Computed values

Formula & Symmetry & Method & Colour CIELAB (L*) & Colour CIELAB (a*) & Colour CIELAB (b*) & Colour CIELAB (C*) \\
\hline
Ti4WGa3 & I4/mmm & DFT (r2SCAN) & 78 & 2 & 0.00 & 2 \\